DFT results

a Ba5Sb4(100) (Cmce)/Ge(100) (Fd-3m) junction was studied in r²SCAN+rVV10 with HSE06 band edges, where its E_v(Ba5Sb4) - E_v(Ge) equals -0.435 eV and its E_c(Ba5Sb4) - E_c(Ge) equals -0.392 eV.

CaF2(111) (Fm-3m) covered by CoSi2(111) (Fm-3m) was studied in r²SCAN+rVV10, where its shortest interfacial contact distance equals 2.07 angstrom and its interface dipole potential equals 1.92 eV.

tetragonal terbium selenide (Tb4Se5) in I4/m was studied in r²SCAN with the coupling to phonons, where its Sommerfeld constant from r2SCAN with any spin-orbit coupling correction included equals 9.69 mJ/(mol K²).

Within r²SCAN+rVV10, tetragonal intermetallic CaAuBi2 in P4/nmm is found to have an imaginary part of the dielectric constant due to interband transitions at 0.5 eV of 127, an imaginary part of the dielectric constant due to interband transitions at 0.75 eV of 66, an imaginary part of the dielectric constant due to interband transitions at 1 eV of 45, an imaginary part of the dielectric constant due to interband transitions at 1.25 eV of 26, an imaginary part of the dielectric constant due to interband transitions at 1.5 eV of 15 and an imaginary part of the dielectric constant due to interband transitions at 2 eV of 16.

the In0.9375Ga0.0625P0.25Sb0.75/InAs0.125Sb0.875 interface on In0.875Al0.125Sb(001) was studied in HSE06 + spin-orbit coupling (remark: a layer has next to no gap), where its E_c(InAs0.125Sb0.875) - E_c(In0.9375Ga0.0625P0.25Sb0.75) equals 0.043 eV, its E_v(In0.9375Ga0.0625P0.25Sb0.75) - E_v(InAs0.125Sb0.875) equals -0.004 eV, its calculated E_g(In0.9375Ga0.0625P0.25Sb0.75) equals -0.071 eV and its calculated E_g(InAs0.125Sb0.875) equals -0.031 eV.

Within HSE06 hybrid DFT, the Ca 2p3/2 core level of β-Ca2SiO4 in P21/c is found to have a binding energy with respect to the top of the valence band of 343.15 eV.

Interstitial Zn in tetragonal Zn2SiO4 in I-42d was studied in r²SCAN with HSE06 band edges (remark: further charges may be stable), where its 300 K emission peak width (FWHM) for capture of a VBM hole by the +1 charge state equals 0.68 eV.

Within r2SCAN meta-GGA, triclinic FePtCo2Mn4Pd4 in P1 (4/4 SL) (remark: doubtful) is found to have a ΔE_f of -0.14 eV atom⁻¹.

I-42d ZnGeAs2(110) on P-4m2 AlGaAs2(100) [zincblende (110)] was studied in r²SCAN+rVV10 (remark: not checked against measurements), where its E_v(ZnGeAs2) - E_v(AlGaAs2) equals 0.37 eV and its E_c(ZnGeAs2) - E_c(AlGaAs2) equals -0.41 eV.

Within r2SCAN meta-GGA, defect zinc-blende Si3P4 is found to have an average energy of the polar longitudinal-optic modes of 52 meV.

Within HSE06 + spin-orbit coupling, conduction electrons in monoclinic KSbB2O6 in Cc is found to have a S (600 K, doping 1e+18 cm⁻³) of -525 μV/K, a S (600 K, doping 1e+19 cm⁻³) of -329 μV/K, a S (600 K, doping 1e+20 cm⁻³) of -149 μV/K and a S (600 K, doping 1e+21 cm⁻³) of -43 μV/K.

Within PET-OMat-S (machine-learned potential), orthorhombic copper nickel aluminum silicide (Cu2Ni2Al5Si3) in Fmm2 is found to have a bulk modulus K of 113 GPa.

Within MACE-MPA-0 (machine-learned potential), EuP2O4I in P4/mmm is found to have a frequency of the lowest Γ-point optical mode (negative values denote imaginary frequencies) of -443.2 1/cm.

monoclinic intermetallic YMg11Rh in C2/m was studied in r2SCAN meta-GGA, where its reflectance trough wavelength equals 570 nm and its dip reflectance equals 65 %.

Within r2SCAN meta-GGA, a chemically disordered alloy of La2MgRh0.75Ti0.25O6 in P21/c is found to have an atomic volume of 12.3 A^3/atom.

orthorhombic indium yttrium oxide (InYO2) in Pmmm was studied in r2SCAN meta-GGA, where its atomic volume equals 14.5 A^3/atom.

Within GGA-PBEsol, cubic intermetallic LaYCuZn in F-43m is found to have an atomic volume of 22.7 A^3/atom.

monoclinic yttrium zirconium tantalum nitride (YZrTaN3) in P21/m was studied in r2SCAN meta-GGA (remark: metallic, and in good metals electrons carry most of the heat), where its ratio of bulk to shear moduli (K/G) equals 1.66, its longitudinal acoustic velocity equals 6.96 km s⁻¹, its speed of sound (transverse waves) equals 4.03 km s⁻¹, its Debye sound velocity v_D equals 4.47 km s⁻¹, its Debye temperature equals 575 K and its glass limit of κ_lat equals 1.6 W m-1 K-1.

Sr2PtIn in Amm2 was studied in r2SCAN meta-GGA, where its ρλ along the worst axis equals 47.8 ×10⁻¹⁶ Ω m².

Within r2SCAN meta-GGA, a (10-10) film of CoPd (about 9 Å thick ({211} on the underlying cubic axes)) is found to have a D(E) averaged from about 0.2 eV below to about 0.2 eV above E_F of 1.025 states/eV per atom, a spin polarisation in the vicinity of the Fermi level of -63.68 % and a maximum atom-resolved spin moment of 2.084 μB.

KVI3 in P63/mmc was studied in r2SCAN meta-GGA (remark: not the ground state), where its ΔE_f equals -1.29 eV atom⁻¹.

Within PET-MAD-S 1.6 (machine-learned potential), trigonal intermetallic La3Mg2Ga in P-3m1 is found to have a single-crystal elastic constant C44 of 11.46 GPa, an isotropic Poisson ratio (VRH) of 0.366, a polycrystalline P-wave velocity of 3.222 km s⁻¹, a transverse sound velocity v_t of the polycrystalline aggregate of 1.483 km s⁻¹ and a Debye temperature from elastic constants of 160.9 K.

Ba2AgBi in Fm-3m was studied in HSE06 + spin-orbit coupling, where its electrical conductivity per relaxation time σ/τ of the undoped material at 300 K equals 0.096 ×10¹⁸ per Ω m s, its electrical conductivity per relaxation time σ/τ of the undoped material at 600 K equals 2.1 ×10¹⁸ per Ω m s and its electrical conductivity per relaxation time σ/τ of the undoped material at 900 K equals 7.5 ×10¹⁸ per Ω m s.

monoclinic Bi2(SeO3)2(SeO4) in C2/c was studied in r2SCAN meta-GGA, where its elastic stiffness constant C11 equals 54.0 GPa, its elastic stiffness constant C12 equals 19.4 GPa, its elastic stiffness constant C13 equals 23.4 GPa, its elastic stiffness constant C22 equals 53.0 GPa, its elastic stiffness constant C23 equals 13.2 GPa and its elastic stiffness constant C33 equals 111 GPa.